DFT results

Y2Pd3ZnSi4 (P-4m2) / DFT-r2SCAN / mean ε2 over 800–2500 nm (interband only, no Drude term) 25
Ba4Bi3ZnO12 (Im-3m) / DFT-r2SCAN / mean ε2 over 800–2500 nm (interband only, no Drude term) 0.38
Tb3Cu4Ge4 (Immm) / DFT-r2SCAN / mean ε2 over 800–2500 nm (interband only, no Drude term) 18
D019 Co3Pt (P63/mmc) / DFT-r2SCAN / mean ε2 over 800–2500 nm (interband only, no Drude term) 38
Zr6MoRu5 (Cmmm) / DFT-r2SCAN / mean ε2 over 800–2500 nm (interband only, no Drude term) 22
LuPtGe (Pnma) / DFT-r2SCAN / mean ε2 over 800–2500 nm (interband only, no Drude term) 20
SrAlBi (Pnma) / r2SCAN+rVV10 / mean ε2 over 800–2500 nm (interband only, no Drude term) 7.0
Mg6ZnIn (P4/mmm) / DFT-r2SCAN / mean ε2 over 800–2500 nm (interband only, no Drude term) 52
La2Mg3Zn (R-3m) / DFT-r2SCAN / mean ε2 over 800–2500 nm (interband only, no Drude term) 52
WRu2Pt4 (C2/m) / DFT-r2SCAN / mean ε2 over 800–2500 nm (interband only, no Drude term) 90
Zr6MoRh (I4/mmm) / DFT-r2SCAN / mean ε2 over 800–2500 nm (interband only, no Drude term) 50
Ti6SiAs2 (P-62m) / DFT-r2SCAN / mean ε2 over 800–2500 nm (interband only, no Drude term) 43
Mg5Zn3 (I4/mcm) / DFT-r2SCAN / mean ε2 over 800–2500 nm (interband only, no Drude term) 83
Cr2IrAl2B2 (Cmmm) / DFT-r2SCAN / mean ε2 over 800–2500 nm (interband only, no Drude term) 14
HfZrAu4 (P4/mmm) / DFT-r2SCAN / mean ε2 over 800–2500 nm (interband only, no Drude term) 24
Mg2Pt9Sb (P4/mmm) / DFT-r2SCAN / mean ε2 over 800–2500 nm (interband only, no Drude term) 35
LiYGa4 (P-6m2) / DFT-r2SCAN / mean ε2 over 800–2500 nm (interband only, no Drude term) 17
MgV4Ir5 (P4/mmm) / DFT-r2SCAN / mean ε2 over 800–2500 nm (interband only, no Drude term) 37
La3SnSb2 (Immm) / r2SCAN+rVV10 / mean ε2 over 800–2500 nm (interband only, no Drude term) 13
ZrTi2Ni9 (R3m) / DFT-r2SCAN / mean ε2 over 800–2500 nm (interband only, no Drude term) 36
Y3GaOS (P21/m) / DFT-r2SCAN / mean ε2 over 800–2500 nm (interband only, no Drude term) 14
Pd8AlBi2 (C2/m) / DFT-r2SCAN / mean ε2 over 800–2500 nm (interband only, no Drude term) 47
Hf2TaC3 (Pnma) / DFT-r2SCAN / mean ε2 over 800–2500 nm (interband only, no Drude term) 12
WIr2Pt4 (C2/m) / DFT-r2SCAN / mean ε2 over 800–2500 nm (interband only, no Drude term) 80
TiFe3Rh4 (P4/mmm) / DFT-r2SCAN / mean ε2 over 800–2500 nm (interband only, no Drude term) 28
WRh6Zn5 (Cmmm) / DFT-r2SCAN / mean ε2 over 800–2500 nm (interband only, no Drude term) 33
Ca2Cu3AgSb4 (P-4m2) / DFT-r2SCAN / mean ε2 over 800–2500 nm (interband only, no Drude term) 13
Sr4Ga2Si5 (P2/m) / DFT-r2SCAN / mean ε2 over 800–2500 nm (interband only, no Drude term) 21
Nb7B6C3 (Cmmm) / DFT-r2SCAN / mean ε2 over 800–2500 nm (interband only, no Drude term) 36
Ba2SbTe5 (I4mm) / r2SCAN+rVV10 / mean ε2 over 800–2500 nm (interband only, no Drude term) 12
HoNi2P2 (I4/mmm) / DFT-r2SCAN / mean ε2 over 800–2500 nm (interband only, no Drude term) 26
La2AuGa3 (Fmmm) / DFT-r2SCAN / mean ε2 over 800–2500 nm (interband only, no Drude term) 31